Simulation summary

At the GGA-PBEsol level, Ge3Pd5Pt in Amm2, orthorhombic shows an average volume per atom of 14.8 Å^3/atom.

According to r²SCAN, LiBC in P63/mmc has an average volume per atom of 7.6 Å^3/atom.

According to GGA-PBEsol, AlGa2PSb2 in P3m1, trigonal has an average volume per atom of 25.9 Å^3/atom.

At the r²SCAN level, La3Fe2Si7 in Cmmm shows an average volume per atom of 18.9 Å^3/atom.